r2SCAN meta-GGA gives intermetallic NiRh2Pt5 (Fmmm, no. 69) a formation energy relative to the convex hull of 16 meV/atom, an atomisation energy per atom of 5.54 eV atom⁻¹, a density of states at the Fermi level of 1.05 per eV per atom, an unenhanced Sommerfeld coefficient γ of 19.68 mJ/(mol K²), a density ρ of 17.71 g/cm3 and a formation energy per atom including spin-orbit coupling of -0.046 eV atom⁻¹. r2SCAN meta-GGA gives Ti2InN (titanium indium nitride) (R-3m, no. 166) a formation energy relative to the convex hull of 37 meV/atom, an atomisation energy per atom of 5.31 eV atom⁻¹, a density of states at the Fermi level of 0.59 per eV per atom, an unenhanced Sommerfeld coefficient γ of 5.60 mJ/(mol K²) and a density ρ of 6.50 g/cm3. In experiments on Ti2InN (hexagonal, P63/mmc), the density is 6.54 g/cm³ (X-ray density). r2SCAN meta-GGA gives intermetallic CaLaAu2 (Fm-3m, no. 225) a formation energy relative to the convex hull of 17 meV/atom, an atomisation energy per atom of 4.08 eV atom⁻¹, a density of states at the Fermi level of 0.70 per eV per atom, an unenhanced Sommerfeld coefficient γ of 6.60 mJ/(mol K²), a density ρ of 9.44 g/cm3 and a formation energy per atom including spin-orbit coupling of -0.876 eV atom⁻¹. r2SCAN meta-GGA predicts that NaBa3NbO6 (sodium barium niobium oxide) (R-3c, no. 167) has a heat capacity at 50 K and constant volume of 57 J/(mol K), a heat capacity at 100 K and constant volume of 126 J/(mol K), a heat capacity at 200 K and constant volume of 202 J/(mol K), a heat capacity at 298 K and constant volume of 235 J/(mol K), a heat capacity at 600 K and constant volume of 263 J/(mol K) and a heat capacity at 1000 K and constant volume of 271 J/(mol K). a learned potential, harmonic, on a structure that the potential relaxed and DFT didn't predicts that La2YTa2SbO12 (C2/c, no. 15) has an edge ratio ν_high/ν_low of the lowest-lying vibrational band gap predicted by an ML potential (1 for a gapless spectrum) of 1.05, a zero-point vibrational energy (ZPVE) from a machine-learning interatomic potential of 67.0 meV/atom and a vibrational entropy at 298 K from a machine-learning potential of 356 J/(mol K). r2SCAN meta-GGA gives Nb3SiC (Cmcm, no. 63) a vibrational entropy at 50 K of 4.5 J/(mol K), a vibrational entropy at 100 K of 24.5 J/(mol K), a vibrational entropy at 200 K of 70.5 J/(mol K), a vibrational entropy at 298 K of 108.5 J/(mol K), a vibrational entropy at 600 K of 186.5 J/(mol K) and a vibrational entropy at 1000 K of 248.0 J/(mol K). r2SCAN meta-GGA predicts that intermetallic Nb14RhGa (Cmmm, no. 65) has a formation energy relative to the convex hull of 43 meV/atom, an atomisation energy per atom of 6.26 eV atom⁻¹, a density of states at the Fermi level of 0.87 per eV per atom, an unenhanced Sommerfeld coefficient γ of 32.8 mJ/(mol K²) and a density ρ of 8.72 g/cm3. r2SCAN meta-GGA predicts that intermetallic Ca2Zn3 (Cmcm, no. 63) has a formation energy relative to the convex hull of 21 meV/atom, an atomisation energy per atom of 1.99 eV atom⁻¹, a density of states at the Fermi level of 0.68 per eV per atom, an unenhanced Sommerfeld coefficient γ of 8.00 mJ/(mol K²) and a density ρ of 3.92 g/cm3. r2SCAN meta-GGA predicts that Sc5RuPt4 (P4/mmm) has a formation energy relative to the convex hull of 15 meV/atom, an atomisation energy per atom of 6.11 eV atom⁻¹, a density of states at the Fermi level of 0.46 per eV per atom, an unenhanced Sommerfeld coefficient γ of 10.8 mJ/(mol K²), a density ρ of 10.57 g/cm3 and a formation energy per atom including spin-orbit coupling of -1.170 eV atom⁻¹. PBEsol+DMFT gives NbSn3S8 (niobium tin sulfide) (P-3m1, no. 164) a Sommerfeld constant of 18.16 mJ/(mol K²). r2SCAN meta-GGA predicts that YRuCuSi2 (I-4m2) has a formation energy relative to the convex hull of 84 meV/atom, an atomisation energy per atom of 5.45 eV atom⁻¹, a density of states at the Fermi level of 0.44 per eV per atom, an unenhanced Sommerfeld coefficient γ of 5.15 mJ/(mol K²) and a density ρ of 6.45 g/cm3. r2SCAN meta-GGA gives Ga8SbAs7 (F-43m) an equilibrium volume at 300 K of 23.66 Å³ per atom, a ρ(300 K) of 5.28 g/cm3, a static-lattice bulk modulus of 69 GPa, a bulk modulus at 0 K of 68 GPa, a bulk modulus at 300 K of 67 GPa and a Cp at 300 K of 374 J/(mol K). r2SCAN meta-GGA gives intermetallic Y12Pd6In (Im-3, no. 204) a formation energy relative to the convex hull of 16 meV/atom, an atomisation energy per atom of 4.68 eV atom⁻¹, a density of states at the Fermi level of 0.81 per eV per atom, an unenhanced Sommerfeld coefficient γ of 36.3 mJ/(mol K²) and a density ρ of 6.09 g/cm3. r2SCAN meta-GGA gives intermetallic La2PdGa3 (Fmmm, no. 69) a formation energy relative to the convex hull of 38 meV/atom, an atomisation energy per atom of 4.23 eV atom⁻¹, a density of states at the Fermi level of 0.69 per eV per atom, an unenhanced Sommerfeld coefficient γ of 9.72 mJ/(mol K²) and a density ρ of 6.99 g/cm3. r2SCAN+rVV10 predicts that Ce4PSe3 (Cmmm, no. 65) has a formation energy relative to the convex hull of 0.0 meV/atom, an atomisation energy per atom of 5.71 eV atom⁻¹, a density of states at the Fermi level of 0.64 per eV per atom, an unenhanced Sommerfeld coefficient γ of 12.08 mJ/(mol K²) and a density ρ of 6.40 g/cm3. r2SCAN meta-GGA gives intermetallic NbPt9Sn2 (P4/mmm, no. 123) a formation energy relative to the convex hull of 20 meV/atom, an atomisation energy per atom of 5.82 eV atom⁻¹, a density of states at the Fermi level of 0.40 per eV per atom, an unenhanced Sommerfeld coefficient γ of 11.3 mJ/(mol K²), a density ρ of 17.89 g/cm3 and a formation energy per atom including spin-orbit coupling of -0.450 eV atom⁻¹.